Cd4Te3Se (Pmm2) by r²SCAN+rVV10 => cell volume (8 atoms) 263.7 Å³, volume per atom 32.96 Å³